diamond cubic Si (Fd-3m): calculated and measured properties

### Debye temperature
| source | value | notes |
|---|---|---|
| rev-vdW-DF2 | 641.9 K | calculated |
| DFT (r2SCAN) | 659.5 K | calculated |
| DFT (LDA) | 634 K | calculated |
| Tersoff (force field) | 575.1 K | calculated |
| modified Tersoff (force field) | 660.1 K | calculated |
| DFT-PBEsol | 624.8 K | calculated |
| hybrid DFT (HSE06) | 659 K | calculated |
| PW91 | 631.5 K | calculated |
| r²SCAN+D3 | 657 K | calculated |
| optB86b-vdW | 627 K | calculated |
| MACE-MPA-0 (machine-learned potential) | 561.9 K | calculated |
| SevenNet-l3i5 (machine-learned potential) | 557 K | calculated |
| revTPSS | 627.2 K | calculated |
| DFT-PBE | 630.9 K | calculated |
| measured | 645 K | single crystal, 280 K |

### Heat capacity at 300 K
| source | value | notes |
|---|---|---|
| PET-OMAD-S (machine-learned potential) | 20.1 J/(K mol Si) | calculated |
| DFT (LDA) | 19.91 J/(K mol Si) | calculated |
| DFT-PBE | 20.08 J/(K mol Si) | calculated |
| DFT (r2SCAN) | 19.8 J/(K mol Si) | calculated |
| DFT-PBEsol | 19.98 J/(K mol Si) | calculated |
| r²SCAN, quasi-harmonic to first order, at constant pressure, with the electrons' part, if any | 19.8 J/(K mol Si) | calculated |
| measured | 20 J/(mol K) | heat capacity, at STP |

### Transverse speed of sound
| source | value | notes |
|---|---|---|
| MEAM (force field) | 5.274 km/s | calculated |
| DFT (LDA) | 5.208 km/s | calculated |
| DFT-PBEsol | 5.145 km/s | calculated |
| rev-vdW-DF2 | 5.325 km/s | calculated |
| vdW-DF2 | 5.328 km/s | calculated |
| DFT-PBE | 5.241 km/s | calculated |
| PBE+D3 | 5.2 km/s | calculated |
| PET-MAD-S 1.6 (machine-learned potential) | 4.923 km/s | calculated |
| optB86b-vdW | 5.194 km/s | calculated |
| SCC-DFTB (tight binding) | 5.199 km/s | calculated |
| BEEF-vdW | 5.34 km/s | calculated |
| SevenNet-l3i5 (machine-learned potential) | 4.591 km/s | calculated |
| EDIP (force field) | 5.256 km/s | calculated |
| DFT (r2SCAN) | 5.454 km/s | calculated |
| measured | 5.5 km/s | - |
| measured | 5.34 km/s | - |
| measured | 5.84 km/s | approximate |